DFT results

[r2SCAN] orthorhombic In₄PtRhSc₂ [Amm2]: electric field gradient V_zz at Rh = -1.84 ×10²¹ V/m², η of the EFG at Rh = 0.47
[r2SCAN] La3Rh2Sn4 [C2/m]: electric field gradient V_zz at Rh = 4.77 ×10²¹ V/m², η of the EFG at Rh = 0.76
[r2SCAN] rhombohedral Hf₈C₄N [R3̄m]: electric field gradient V_zz at N = -0.59 ×10²¹ V/m², η of the EFG at N = 0.00, N quadrupolar coupling constant C_Q (absolute value) = 0.292 MHz, highest ν_NQR(N) = 0.219 MHz
[r2SCAN] monoclinic Zn₃AuZr [P2₁/m]: electric field gradient V_zz at Zr = 2.66 ×10²¹ V/m², η of the EFG at Zr = 0.22, Zr quadrupolar coupling constant C_Q (absolute value) = 11.3 MHz, highest ν_NQR(Zr) = 3.37 MHz
[r2SCAN] Ta4GaSi [P4/mcc]: electric field gradient V_zz at Ta = 10.3 ×10²¹ V/m², η of the EFG at Ta = 0.47, Ta quadrupolar coupling constant C_Q (absolute value) = 793 MHz, highest ν_NQR(Ta) = 166 MHz, electric field gradient V_zz at Ga = 6.83 ×10²¹ V/m², η of the EFG at Ga = 0.00
[r2SCAN] hcp Y [P63/mmc]: electric field gradient V_zz at Y = 0.79 ×10²¹ V/m², η of the EFG at Y = 0.00
[r2SCAN] monoclinic Pt₃Rh₂V₄ [C2/m]: electric field gradient V_zz at Rh = -2.98 ×10²¹ V/m², η of the EFG at Rh = 0.56
[r²SCAN+U] rhombohedral RuMn₃Cu₃CaO₁₂ [R3̄]: electric field gradient V_zz at Ca = 0.75 ×10²¹ V/m², η of the EFG at Ca = 0.00, Ca quadrupolar coupling constant C_Q (absolute value) = 0.742 MHz, highest ν_NQR(Ca) = 0.159 MHz, electric field gradient V_zz at Cu = -9.35 ×10²¹ V/m², η of the EFG at Cu = 0.18
[r²SCAN+rVV10] rhombohedral InBi₃Tl₄S₈ [R3̄m]: electric field gradient V_zz at Bi = 2.88 ×10²¹ V/m², η of the EFG at Bi = 0.17, Bi quadrupolar coupling constant C_Q (absolute value) = 29.4 MHz, highest ν_NQR(Bi) = 4.88 MHz, electric field gradient V_zz at In = 1.39 ×10²¹ V/m², η of the EFG at In = 0.00
[r²SCAN+rVV10] C10H9FN2O4 [P-1]: electric field gradient V_zz at F = 28.0 ×10²¹ V/m², η of the EFG at F = 0.26
[r²SCAN+rVV10] orthorhombic CdCs₂SiSe₄ [Fddd]: electric field gradient V_zz at Cs = 9.02 ×10²¹ V/m², η of the EFG at Cs = 0.42, Cs quadrupolar coupling constant C_Q (absolute value) = 0.748 MHz, highest ν_NQR(Cs) = 0.157 MHz, electric field gradient V_zz at Cd = -4.59 ×10²¹ V/m², η of the EFG at Cd = 0.16
[r2SCAN] orthorhombic Al₉Ir₃Mg₂ [Cmcm]: electric field gradient V_zz at Mg = -0.06 ×10²¹ V/m², η of the EFG at Mg = 0.56, Mg quadrupolar coupling constant C_Q (absolute value) = 0.299 MHz, highest ν_NQR(Mg) = 0.085 MHz